Computed values

AlTe (C2/m, No. 12) by PET-OMat-S+D3(BJ) (machine-learned potential) -> cell volume (24 atoms) 727.8 Å³, volume per atom 30.32 Å³
MgGa₂SnAs₄ (I4̄2m, No. 121) by PET-MAD-S 1.6 (machine-learned potential) -> cell volume 403.9 Å³, number of atoms in the cell 16
CdAs (P63/mmc) by PBE -> cell volume 93.24 Å³, number of formula units Z 2
InSbO₂ (Imma, No. 74) by HSE06+D3 -> cell volume (16 atoms) 274.4 Å³, volume per atom 17.15 Å³
SrZrO₃ (Cmcm, No. 63) by CHGNet 0.3.0 (machine-learned potential) -> cell volume (40 atoms) 575.8 Å³
Pb₂IrRhN₂ (Pmmm, No. 47) by vdW-DF -> cell volume (6 atoms) 120.2 Å³
Hf₄WO₁₁ (C2, No. 5) by HSE06 -> cell volume 477.8 Å³, number of formula units Z 2
Cr₃V₁₆O₁₈F₂ (P1̄, No. 2) by r²SCAN+U -> cell volume 410.3 Å³, number of atoms in the cell 39
Ni₂Pt₂Al₅Si₃ (Fmm2, No. 42) by PBEsol -> cell volume 728.1 Å³, number of formula units Z 4
Rb₂GeTeO₆ (R3, No. 146) by r2SCAN -> cell volume (hexagonal axes, Z = 3) 464.7 Å³, volume per atom 15.49 Å³
Ti4Ru3Al (P4/mmm) by HSE06 -> cell volume 116.6 Å³, number of formula units Z 1
ZnCN₂ (Cmc2₁, No. 36) by r2SCAN -> cell volume 209.3 Å³, number of atoms in the cell 16
layered LiCoO₂ by B3LYP -> cell volume (hexagonal axes) 97.68 Å³, number of formula units Z 3, volume per atom 8.140 Å³
Ti₈Al₄C₃O (P3̄m1, No. 164) by r2SCAN -> cell volume (Z = 1) 217.9 Å³, volume per atom 13.62 Å³
InPO4 (Pnma) by r2SCAN -> cell volume (24 atoms) 298.4 Å³
ErNiGe₂ (Cmcm, No. 63) by r2SCAN -> cell volume 275.2 Å³, number of formula units Z 4